Calculated properties

Fe2NbV (No. 123)
functional: r2SCAN meta-GGA
Curie temperature: 1120 K
molecular-field ordering temperature: 1590 K
Curie-Weiss temperature θCW: -1690 K
energy width of the spin-wave spectrum: 740 meV

Ge3MoF9 (Cc)
functional: r2SCAN+U
Curie temperature: 0.50 K
molecular-field ordering temperature: 0.71 K
Curie-Weiss temperature θCW: 0.71 K
energy width of the spin-wave spectrum: 0.24 meV
spin-wave stiffness coefficient: 0.73 meV Å²
micromagnetic exchange stiffness: 0.00 pJ/m

AlTiV2 (No. 216)
functional: r2SCAN meta-GGA
Curie temperature: 1290 K
molecular-field ordering temperature: 1640 K
energy width of the spin-wave spectrum: 712 meV

Rb2CrBr2Cl2 (Cmce)
functional: r2SCAN+U+rVV10
Curie temperature: 142 K
molecular-field ordering temperature: 334 K
Curie-Weiss temperature θCW: 334 K
energy width of the spin-wave spectrum: 86 meV

BiCoO6Os (No. 149)
functional: r2SCAN meta-GGA
Curie temperature: 131 K
molecular-field ordering temperature: 155 K
Curie-Weiss temperature θCW: 155 K
energy width of the spin-wave spectrum: 82 meV

O8TiV3 (No. 9)
functional: r2SCAN+U
Curie temperature: 40 K
molecular-field ordering temperature: 133 K
Curie-Weiss temperature θCW: 126 K
energy width of the spin-wave spectrum: 131 meV

FeIrSi (Pnma)
functional: r2SCAN meta-GGA
Curie temperature: 764 K
molecular-field ordering temperature: 1380 K
Curie-Weiss temperature θCW: 1380 K
energy width of the spin-wave spectrum: 485 meV

Ca2Cs3F9Na (No. 164)
functional: r2SCAN meta-GGA
Curie temperature: 49 K
molecular-field ordering temperature: 67 K
Curie-Weiss temperature θCW: 67 K
energy width of the spin-wave spectrum: 335 meV

MgTaMoO6 (P42nm)
functional: r2SCAN+U
Curie temperature: 3.7 K
molecular-field ordering temperature: 5.4 K
Curie-Weiss temperature θCW: 5.4 K
energy width of the spin-wave spectrum: 7.2 meV
spin-wave stiffness coefficient: 12 meV Å²
micromagnetic exchange stiffness: 0.05 pJ/m

Fe3O2F4 (P1)
functional: r2SCAN+U
Curie temperature: 242 K
molecular-field ordering temperature: 534 K
Curie-Weiss temperature θCW: -671 K
energy width of the spin-wave spectrum: 79 meV

CoGaRhY2 (No. 44)
functional: r2SCAN meta-GGA
Curie temperature: 168 K
molecular-field ordering temperature: 227 K
Curie-Weiss temperature θCW: 227 K
energy width of the spin-wave spectrum: 212 meV

Br2CEuN2Sr (No. 8)
functional: r2SCAN+U
Curie temperature: 3.6 K
molecular-field ordering temperature: 5.7 K
Curie-Weiss temperature θCW: 5.7 K
energy width of the spin-wave spectrum: 0.63 meV
spin-wave stiffness coefficient: 1.4 meV Å²
micromagnetic exchange stiffness: 0.02 pJ/m

Ag3Cl6I2Mo (No. 12)
functional: r2SCAN meta-GGA
Curie temperature: 186 K
molecular-field ordering temperature: 242 K
Curie-Weiss temperature θCW: 242 K
energy width of the spin-wave spectrum: 221 meV

O6RhSr2Y (No. 225)
functional: r2SCAN meta-GGA
Curie temperature: 232 K
molecular-field ordering temperature: 315 K
Curie-Weiss temperature θCW: 315 K
energy width of the spin-wave spectrum: 129 meV

Nb2SnTi (No. 131)
functional: r2SCAN meta-GGA
Curie temperature: 144 K
molecular-field ordering temperature: 325 K
Curie-Weiss temperature θCW: 325 K
energy width of the spin-wave spectrum: 304 meV

FeHf2Ta (No. 123)
functional: r2SCAN meta-GGA
Curie temperature: 314 K
molecular-field ordering temperature: 428 K
Curie-Weiss temperature θCW: 428 K

AsCo2PSr (No. 107)
functional: r2SCAN meta-GGA
Curie temperature: 110 K
molecular-field ordering temperature: 132 K
Curie-Weiss temperature θCW: 132 K
energy width of the spin-wave spectrum: 178 meV